{"compound": "rhombohedral ScTaC2 (scandium tantalum carbide)", "space_group": "R-3m", "method": "r2SCAN meta-GGA", "B0 [GPa]": 244}
{"compound": "hexagonal Y3Mg3IrCuGa", "space_group": "P-6", "method": "r2SCAN meta-GGA", "4s-projected electron count per Ga site in the occupied bands": 1.4, "occupied Ga 4s band centre relative to EF [eV]": -6.21, "4p-projected electron count per Ga site in the occupied bands": 2.9, "occupied Ga 4p band centre relative to EF [eV]": -1.67}
{"compound": "orthorhombic FrK4Br5 (francium potassium bromide)", "space_group": "Immm", "method": "r2SCAN+rVV10", "EFG tensor eigenvalue Vzz for Fr [×10²¹ V/m²]": 15.5, "asymmetry parameter of the electric field gradient at Fr": 0.49}
{"compound": "monoclinic RbBe2F5 (rubidium beryllium fluoride)", "space_group": "C2", "system": "at 300 K", "method": "r2SCAN meta-GGA", "percentage ratio of third-order to harmonic forces under classical thermal sampling": 19}
{"compound": "orthorhombic elemental phosphorus (P)", "space_group": "Imma", "method": "r2SCAN meta-GGA", "average P Bader charge [e]": 0.00}
{"compound": "Ca4LaTe5", "space_group": "I4/m", "method": "r2SCAN+rVV10", "B0 [GPa]": 45}
{"compound": "trigonal intermetallic Mg6RhAu2", "space_group": "P-3m1", "method": "r2SCAN meta-GGA", "ε1 at 633 nm": -13, "Im(ε) at 633 nm": 19}
{"compound": "cubic PtSbP", "space_group": "P213", "method": "HSE06 hybrid DFT", "net magnetic moment μ [μ_B/atom]": 0.00}
{"compound": "tetragonal RaTe2 (radium telluride)", "space_group": "I4/mcm", "method": "r2SCAN + spin-orbit coupling", "spin-orbit-induced spin splitting in the valence band [meV]": 0.00, "valence-band spin-splitting coefficient α [eV Å]": 0.00, "spin splitting ΔCB [meV]": 0.00, "spin-splitting coefficient αCB [eV Å]": 0.00}
{"compound": "orthorhombic intermetallic Hf4PdZn", "space_group": "Cmmm", "method": "HISS", "volume per atom [A^3/atom]": 19.7}
{"compound": "monoclinic Ba2Zn2Ge (barium zinc germanide)", "space_group": "C2/m", "method": "r2SCAN meta-GGA", "plasma frequency [eV]": 1.99, "vF,rms [×10⁵ m/s]": 3.19, "resistivity–mean free path product (ρλ) [×10⁻¹⁶ Ω m²]": 43.2, "plasma frequency along the direction where it is lowest [eV]": 1.36, "maximum Drude plasma frequency [eV]": 2.38, "product of resistivity and electron mean free path along the most favourable axis [×10⁻¹⁶ Ω m²]": 32.6}
{"compound": "triclinic sodium orthotitanate (Na4TiO4)", "space_group": "P-1", "system": "at 300 K", "method": "r2SCAN meta-GGA", "ω at 50% κph accumulation [cm-1]": 64, "ω at 90% κph accumulation [cm-1]": 179}
{"compound": "Y2Te4O11", "space_group": "C2/c", "method": "PBE0", "volume per atom [A^3/atom]": 14.7}
{"compound": "SiS2", "system": "sheet, two layers, turned 180°, S over a deeper S", "method": "rVV10", "binding energy per unit area between the two layers [J/m^2]": 0.333}
{"compound": "Nd2Co12P7", "space_group": "P-6", "method": "r2SCAN meta-GGA", "minimum cobalt–phosphorus bond distance d_min [Å]": 2.11, "minimum neodymium–phosphorus bond distance d_min [Å]": 2.87}
{"compound": "MnCoNiMg", "space_group": "F-43m", "method": "HSE06 hybrid DFT", "remark": "doubtful", "B0 [GPa]": 66}